Calculated properties

When YRhZn3 (P21/m) is calculated with DFT (r2SCAN), the mean Bader charge on yttrium atoms is 1.68 e, the mean Bader charge on rhodium atoms is -1.13 e and the mean Bader charge on zinc atoms is -0.18 e. We ran BEEF-vdW on Ba₂InGa₃ (Cm) and found that its mean density of states in a window of roughly ±0.2 eV centred on EF is 0.175 states/eV per atom. We ran WC on Sn2Au4SbBi (I4/mmm) (remark: doubtful: it includes the strain energy of another functional's geometry) and found that its E_form is 0.04 eV/atom. We ran DFT (r2SCAN) on V₄Cr₂Ga (R3̄m) and found that its mean Bader charge on vanadium atoms is 0.32 e, its mean Bader charge on chromium atoms is -0.19 e and its mean Bader charge on gallium atoms is -0.92 e. We ran r2SCAN+rVV10 on UHTe₂ (R3m) and found that its volume per atom is 24.6 Å³/atom. We ran r2SCAN + SOC on V₅Mo₄Au (P4/mmm) and found that its magnetocrystalline anisotropy energy per unit volume is -1.21 MJ/m³, its MCA energy is -0.55 meV per magnetic atom and its μ₀M_spin is 0.16 T. We ran DFT (r2SCAN) on Zr₄ON (I4₁md) and found that its volume per atom is 16.1 Å³/atom. When Ag(O2)F (C2221) is calculated with DFT (r2SCAN), the mean atoms-in-molecules (AIM) basin volume for Ag is 18.1 Å^3, the mean atoms-in-molecules (AIM) basin volume for O is 13.1 Å^3 and the mean atoms-in-molecules (AIM) basin volume for F is 13.6 Å^3.